[DFT-r2SCAN] Ni4BiSb12 (Im-3): Im ε_inter at ħω = 0.5 eV = 130, Im ε_inter at ħω = 0.75 eV = 61, Im ε_inter at ħω = 1 eV = 38, Im ε_inter at ħω = 1.25 eV = 32, Im ε_inter at ħω = 1.5 eV = 35, Im ε_inter at ħω = 2 eV = 28
[DFT-r2SCAN] MgGaF5 (C2221): wavenumber of the most intense infrared band = 407 cm⁻¹, maximum IR mode intensity = 274 km/mol, infrared intensity sum = 1824 km/mol, frequency of the highest polar LO mode = 664 cm⁻¹
[DFT-r2SCAN] Rh2ZnIn2 (P4/mbm): average volume per atom = 17.2 A^3/atom
[DFT-HSE06] NiSe2V2O10 (P-1), Vac_Se⁰, 30-atom cell, from the pure elements (remark: doubtful: it includes the strain energy of another functional's geometry): formation enthalpy = 5.62 eV
[DFT-r2SCAN] PrSiP3 (Pna21), (010) surface, ending in P over Si2P: γ_surf = 0.96 J m-2
[DFT-r2SCAN] Y4ScRh5 (P4/mmm): Im ε_inter at ħω = 3 eV = 8.3, Im ε_inter at ħω = 5 eV = 9.7
[DFT-r2SCAN] VPdAl2 (P4/mmm): electrical resistivity at 300 K = 14.8 micro-ohm cm
[DFT-r2SCAN] Tm3InS6 (Pnnm): mean Bader basin volume V_Bader of Tm = 14.3 Å³, mean Bader basin volume V_Bader of In = 14.5 Å³, mean Bader basin volume V_Bader of S = 24.8 Å³